Computed values

compound & symmetry & case & functional & remark & result \\
\hline
Sm$_2$O$_2$(CN$_2$) & P-3m1, #164 & holes & r²SCAN with spin–orbit coupling & - & thermopower at 600 K for a doping level of 1e+18 cm⁻³ 807 μV/K; thermopower at 600 K for a doping level of 1e+19 cm⁻³ 609 μV/K; thermopower at 600 K for a doping level of 1e+20 cm⁻³ 411 μV/K; thermopower at 600 K for a doping level of 1e+21 cm⁻³ 218 μV/K \\
Mg2SnGeP4 & I-4 & electrons & r²SCAN with spin–orbit coupling & - & thermopower at 600 K for a doping level of 1e+18 cm⁻³ -657 μV/K; thermopower at 600 K for a doping level of 1e+19 cm⁻³ -459 μV/K; thermopower at 600 K for a doping level of 1e+20 cm⁻³ -268 μV/K; thermopower at 600 K for a doping level of 1e+21 cm⁻³ -116 μV/K \\
Sr$_5$Bi$_2$OS & P4/mmm, #123 & holes & r²SCAN with spin–orbit coupling & The undoped crystal's own electrons and holes change the coefficient by 10 μV/K or more up to 10¹⁸ per cm³ at 900 K, and the second set's often at heavier doping and lower temperature too. Those values hang on the gap, and on giving electrons and holes the same relaxation time. r2SCAN usually makes a gap too narrow & thermopower at 600 K for a doping level of 1e+18 cm⁻³ 424 μV/K; thermopower at 600 K for a doping level of 1e+19 cm⁻³ 232 μV/K; thermopower at 600 K for a doping level of 1e+20 cm⁻³ 72 μV/K \\
CsBF$_4$ (cesium tetrafluoroborate) & Pnma, #62 & holes & r²SCAN with spin–orbit coupling & The holes are so heavy that they may hop rather than move in bands, which the calculation assumes & thermopower at 600 K for a doping level of 1e+18 cm⁻³ 892 μV/K; thermopower at 600 K for a doping level of 1e+19 cm⁻³ 693 μV/K; thermopower at 600 K for a doping level of 1e+20 cm⁻³ 495 μV/K; thermopower at 600 K for a doping level of 1e+21 cm⁻³ 296 μV/K \\
hexagonal YGaO3 & P63cm & holes & r²SCAN with spin–orbit coupling & - & thermopower at 600 K for a doping level of 1e+18 cm⁻³ 861 μV/K; thermopower at 600 K for a doping level of 1e+19 cm⁻³ 663 μV/K; thermopower at 600 K for a doping level of 1e+20 cm⁻³ 464 μV/K; thermopower at 600 K for a doping level of 1e+21 cm⁻³ 267 μV/K \\
SeO$_2$ (selenium dioxide) & P4$_2$/mbc, #135 & holes & r²SCAN with spin–orbit coupling & - & thermopower at 600 K for a doping level of 1e+18 cm⁻³ 718 μV/K; thermopower at 600 K for a doping level of 1e+19 cm⁻³ 520 μV/K; thermopower at 600 K for a doping level of 1e+20 cm⁻³ 324 μV/K; thermopower at 600 K for a doping level of 1e+21 cm⁻³ 144 μV/K \\
Sr$_2$SnS$_3$ & Immm, #71 & holes & r²SCAN with spin–orbit coupling & - & thermopower at 600 K for a doping level of 1e+18 cm⁻³ 686 μV/K; thermopower at 600 K for a doping level of 1e+19 cm⁻³ 488 μV/K; thermopower at 600 K for a doping level of 1e+20 cm⁻³ 290 μV/K; thermopower at 600 K for a doping level of 1e+21 cm⁻³ 90 μV/K \\
Ba3SrSn2O6 & P-3m1 & holes & HSE06 with spin–orbit coupling & - & thermopower at 600 K for a doping level of 1e+18 cm⁻³ 577 μV/K; thermopower at 600 K for a doping level of 1e+19 cm⁻³ 380 μV/K; thermopower at 600 K for a doping level of 1e+20 cm⁻³ 195 μV/K; thermopower at 600 K for a doping level of 1e+21 cm⁻³ 70 μV/K \\
Yb4Mg4Fe3H22 & P-43m & holes & HSE06 with spin–orbit coupling & The holes are so heavy that they may hop rather than move in bands, which the calculation assumes & thermopower at 600 K for a doping level of 1e+19 cm⁻³ 828 μV/K; thermopower at 600 K for a doping level of 1e+20 cm⁻³ 630 μV/K; thermopower at 600 K for a doping level of 1e+21 cm⁻³ 432 μV/K \\
AgInGeS4 & I-4 & holes & HSE06 with spin–orbit coupling & - & thermopower at 600 K for a doping level of 1e+18 cm⁻³ 796 μV/K; thermopower at 600 K for a doping level of 1e+19 cm⁻³ 598 μV/K; thermopower at 600 K for a doping level of 1e+20 cm⁻³ 400 μV/K; thermopower at 600 K for a doping level of 1e+21 cm⁻³ 206 μV/K \\
ZnSeO$_3$ (zinc selenite) & Pnma, #62 & holes & r²SCAN with spin–orbit coupling & - & thermopower at 600 K for a doping level of 1e+18 cm⁻³ 786 μV/K; thermopower at 600 K for a doping level of 1e+19 cm⁻³ 588 μV/K; thermopower at 600 K for a doping level of 1e+20 cm⁻³ 391 μV/K; thermopower at 600 K for a doping level of 1e+21 cm⁻³ 206 μV/K \\
K$_2$UO$_4$ (potassium uranate) & I4/mmm, #139 & holes & HSE06 with spin–orbit coupling & - & thermopower at 600 K for a doping level of 1e+18 cm⁻³ 748 μV/K; thermopower at 600 K for a doping level of 1e+19 cm⁻³ 550 μV/K; thermopower at 600 K for a doping level of 1e+20 cm⁻³ 352 μV/K; thermopower at 600 K for a doping level of 1e+21 cm⁻³ 156 μV/K \\
BaBiAlS$_4$ & P2$_1$/m, #11 & free carriers (electrons) & r²SCAN with spin–orbit coupling & - & thermopower at 600 K for a doping level of 1e+18 cm⁻³ -741 μV/K; thermopower at 600 K for a doping level of 1e+19 cm⁻³ -542 μV/K; thermopower at 600 K for a doping level of 1e+20 cm⁻³ -344 μV/K; thermopower at 600 K for a doping level of 1e+21 cm⁻³ -147 μV/K \\
YP$_7$ & P2$_1$/c, #14 & free carriers (electrons) & r²SCAN with spin–orbit coupling & The undoped crystal's own electrons and holes change the coefficient by 10 μV/K or more up to 10¹⁸ per cm³ at 600 K and up to 10¹⁹ at 900 K, and the second set's often at heavier doping and lower temperature too. Those values hang on the gap, and on giving electrons and holes the same relaxation time. r2SCAN usually makes a gap too narrow. HSE06 gives these bands a gap of 1.14 eV & thermopower at 600 K for a doping level of 1e+18 cm⁻³ -614 μV/K; thermopower at 600 K for a doping level of 1e+19 cm⁻³ -438 μV/K; thermopower at 600 K for a doping level of 1e+20 cm⁻³ -243 μV/K; thermopower at 600 K for a doping level of 1e+21 cm⁻³ -75 μV/K \\
CaSnF6 & R-3 & electrons & r²SCAN with spin–orbit coupling & - & thermopower at 600 K for a doping level of 1e+18 cm⁻³ -546 μV/K; thermopower at 600 K for a doping level of 1e+19 cm⁻³ -349 μV/K; thermopower at 600 K for a doping level of 1e+20 cm⁻³ -165 μV/K; thermopower at 600 K for a doping level of 1e+21 cm⁻³ -46 μV/K \\
chalcopyrite-type BeSiP$_2$ & - & holes & HSE06 with spin–orbit coupling & - & thermopower at 600 K for a doping level of 1e+18 cm⁻³ 638 μV/K; thermopower at 600 K for a doping level of 1e+19 cm⁻³ 441 μV/K; thermopower at 600 K for a doping level of 1e+20 cm⁻³ 249 μV/K; thermopower at 600 K for a doping level of 1e+21 cm⁻³ 88 μV/K \\
Ti$_3$SnO$_8$ & P2, #3 & holes & r²SCAN with spin–orbit coupling & - & thermopower at 600 K for a doping level of 1e+18 cm⁻³ 820 μV/K; thermopower at 600 K for a doping level of 1e+19 cm⁻³ 622 μV/K; thermopower at 600 K for a doping level of 1e+20 cm⁻³ 425 μV/K; thermopower at 600 K for a doping level of 1e+21 cm⁻³ 239 μV/K \\
YCl3 & C2/m & holes & r²SCAN with spin–orbit coupling & - & thermopower at 600 K for a doping level of 1e+18 cm⁻³ 719 μV/K; thermopower at 600 K for a doping level of 1e+19 cm⁻³ 521 μV/K; thermopower at 600 K for a doping level of 1e+20 cm⁻³ 325 μV/K; thermopower at 600 K for a doping level of 1e+21 cm⁻³ 145 μV/K \\
Bi$_2$O$_2$(SeO$_4$) & Ccce, #68 & free carriers (electrons) & HSE06 with spin–orbit coupling & - & thermopower at 600 K for a doping level of 1e+18 cm⁻³ -525 μV/K; thermopower at 600 K for a doping level of 1e+19 cm⁻³ -328 μV/K; thermopower at 600 K for a doping level of 1e+20 cm⁻³ -149 μV/K; thermopower at 600 K for a doping level of 1e+21 cm⁻³ -35 μV/K \\
Ba2TiS4 & P21/m & holes & r²SCAN with spin–orbit coupling & - & thermopower at 600 K for a doping level of 1e+18 cm⁻³ 713 μV/K; thermopower at 600 K for a doping level of 1e+19 cm⁻³ 515 μV/K; thermopower at 600 K for a doping level of 1e+20 cm⁻³ 317 μV/K; thermopower at 600 K for a doping level of 1e+21 cm⁻³ 123 μV/K \\
Ag$_2$GaAlO$_4$ & P-3m1, #164 & holes & r²SCAN with spin–orbit coupling & - & thermopower at 600 K for a doping level of 1e+18 cm⁻³ 841 μV/K; thermopower at 600 K for a doping level of 1e+19 cm⁻³ 642 μV/K; thermopower at 600 K for a doping level of 1e+20 cm⁻³ 444 μV/K; thermopower at 600 K for a doping level of 1e+21 cm⁻³ 245 μV/K \\
Rb2Al2Sb2O7 & P-3m1 & electrons & r²SCAN with spin–orbit coupling & - & thermopower at 600 K for a doping level of 1e+18 cm⁻³ -615 μV/K; thermopower at 600 K for a doping level of 1e+19 cm⁻³ -418 μV/K; thermopower at 600 K for a doping level of 1e+20 cm⁻³ -227 μV/K; thermopower at 600 K for a doping level of 1e+21 cm⁻³ -76 μV/K \\
WP$_2$ (tungsten diphosphide) & Cmc2$_1$, #36 & free carriers (electrons) & HSE06 with spin–orbit coupling & - & thermopower at 600 K for a doping level of 1e+18 cm⁻³ 3 μV/K; thermopower at 600 K for a doping level of 1e+19 cm⁻³ 2 μV/K; thermopower at 600 K for a doping level of 1e+20 cm⁻³ 2 μV/K; thermopower at 600 K for a doping level of 1e+21 cm⁻³ -7 μV/K \\
CaO$_2$ (calcium peroxide) & C2/c, #15 & free carriers (electrons) & r²SCAN with spin–orbit coupling & - & thermopower at 600 K for a doping level of 1e+18 cm⁻³ -830 μV/K; thermopower at 600 K for a doping level of 1e+19 cm⁻³ -631 μV/K; thermopower at 600 K for a doping level of 1e+20 cm⁻³ -433 μV/K; thermopower at 600 K for a doping level of 1e+21 cm⁻³ -233 μV/K \\